Calculated properties

Y4Te2SeS4 (C2/m), electron carriers by r²SCAN with spin–orbit coupling -> thermoelectric power (TEP) at room temperature with doping of 1e+18 per cubic centimetre -593 μV K⁻¹, thermoelectric power (TEP) at room temperature with doping of 1e+19 per cubic centimetre -399 μV K⁻¹, thermoelectric power (TEP) at room temperature with doping of 1e+20 per cubic centimetre -231 μV K⁻¹, thermoelectric power (TEP) at room temperature with doping of 1e+21 per cubic centimetre -77 μV K⁻¹
ZrPdGe (Pnma) by r2SCAN -> G 83 GPa, tensile modulus 212 GPa
Cd2Si2AsP3 (C2) by r2SCAN -> lattice contribution to the thermal conductivity along a at room temperature (Boltzmann transport, r2SCAN functional) 9.88 W m-1 K-1, lattice contribution to the thermal conductivity along b at room temperature (Boltzmann transport, r2SCAN meta-GGA) 9.28 W m-1 K-1, lattice thermal conductivity along the c axis at room temperature (BTE, r2SCAN) 10.79 W m-1 K-1, Λ50 at room temperature (phonon BTE, r2SCAN) 337.0 nm, directionally averaged lattice thermal conductivity κl at room temperature for a monoisotopic composition (Peierls–Boltzmann equation, r2SCAN) 10.07 W m-1 K-1, fractional four-phonon contribution to the inverse lifetime of heat-carrying phonons at room temperature from Boltzmann transport theory at the r2SCAN level 10.2 %
BaTaS3 (P63/mmc) by G₀W₀@r²SCAN -> reduction in band dispersion at EF by G₀W₀ corrections to r²SCAN -4 %, occupied band width W_occ (G0W0 starting from r²SCAN) 7.57 eV, quasiparticle residue ZF at the Fermi surface in G₀W₀ starting from r2SCAN 0.639
Cd2Y (Fd-3m) by PBEsol -> softest optical mode frequency at q = 0 (negative if unstable) 52.91 1/cm, EPC constant λ 0.562, average distance an electron travels between collisions at room temperature 3.090 nm
WCo3 (P-6m2), (10-11) surface, ending in Co over Co and Co by r2SCAN -> electron work function 4.8 eV
CrCoRh2 (I4/mmm) by r2SCAN -> G 112 GPa, tensile modulus 282 GPa, Poisson's ratio σ 0.26, calculated density 9.99 g cm⁻³, modulus of hydrostatic compression 193 GPa, universal anisotropic index 0.78
ν-dysprosium orthoborate by HSE06 (remark: 4f levels left out) -> theoretical Eg (direct) 7.27 eV
SiBrCl (Cc) by r²SCAN with spin–orbit coupling -> VB spin splitting 0.00 meV, energy separation of the spin-split conduction bands 0.00 meV
LiTl2ScCl6 (Fm-3m) by r²SCAN+rVV10 -> theoretical logarithmic volume derivative of the minimum direct bandgap -0.36 eV, modulus of hydrostatic compression 32.5 GPa
La3SbO7 (Cmcm) by r2SCAN -> formation energy from the elements -3.2 eV/atom
Zn2Sn2As3P (Fmm2) by r²SCAN+rVV10 -> theoretical band gap Eg 0.3 eV